Q: What does r2SCAN meta-GGA give for monoclinic La6Ce3N10 [Cm, monoclinic]?
A: The unit-cell volume is 666.1 Å³, the number of atoms in the cell is 38 and the volume per atom is 17.53 Å³.

Q: What does HSE06 hybrid DFT give for trigonal NaLi2YSb2 [P-3m1, trigonal]?
A: The unit-cell volume is 135.8 Å³, the number of formula units Z is 1 and the volume per atom is 22.63 Å³.

Q: What does PET-OMat-S (machine-learned potential) give for cubic Nb3AlC [Pm-3m, cubic]?
A: The unit-cell volume (5 atoms) is 79.96 Å³.

Q: What does r2SCAN meta-GGA give for CaSn(SO4)2 [P-3m1]?
A: The unit-cell volume (Z = 1) is 178.0 Å³ and the volume per atom is 14.83 Å³.

Q: What does r2SCAN meta-GGA give for ThCr2Si2-type NdCo2P2?
A: The unit-cell volume (Z = 2) is 148.2 Å³.

Task: estimate the HSEsol result for Ta2WGe2 [P4/mbm].
Answer: unit-cell volume 156.7 Å³ and number of formula units Z 2

Q: What does r2SCAN+U give for hexagonal KVF3 [P63/mmc, hexagonal]?
A: The unit-cell volume (10 atoms) is 153.7 Å³.

Q: What does DFT-LDA give for chalcopyrite AgInSe2?
A: The unit-cell volume (16 atoms) is 428.9 Å³.

Task: estimate the r2SCANh result for triclinic Sr5Ag6Hg(AsO4)6 [P-1, triclinic].
Answer: unit-cell volume (42 atoms) 625.4 Å³ and volume per atom 14.89 Å³

Task: estimate the r2SCAN meta-GGA result for Mn2RhGe [P4/mmm].
Answer: unit-cell volume 56.68 Å³ and number of formula units Z 1

Task: estimate the PET-OMat-S (machine-learned potential) result for hexagonal Hf4ZnAlN2 [P-6m2, hexagonal].
Answer: unit-cell volume (8 atoms) 126.4 Å³ and volume per atom 15.80 Å³

Task: estimate the DFT (PBE) result for orthorhombic LiSrBi [Pnma, orthorhombic].
Answer: unit-cell volume 352.6 Å³ and number of atoms in the cell 12